| compound | symmetry | functional | remark | total spin moment per formula unit [μB] |
|---|---|---|---|---|
| tetragonal BaEuNb2O6 | P4/mmm, #123 | r2SCAN | the magnetic order is undecided | 6.74 |
| triclinic YBi7Ti6O24 | P1, #1 | r2SCAN | - | 0.00 |
| tetragonal KB(OH)4 | I4cm, #108 | r²SCAN+rVV10 | - | 0.00 |
| trigonal BaMgPbSb | P-3m1, #164 | optB86b-vdW | - | 0.00 |
| rhombohedral Li5DyS4 | R-3m, #166 | r2SCAN | 4f moments left out | 0.00 |
| monoclinic MgNi5As4 | C2/m, #12 | r²SCAN+rVV10 | - | 0.00 |
| monoclinic CrGaNbVO8 | Cm, #8 | PBEsol | another spin order may be lower | 3.0 |
| cubic Ti2CoRh | Fm-3m, #225 | r2SCAN | - | 1.65 |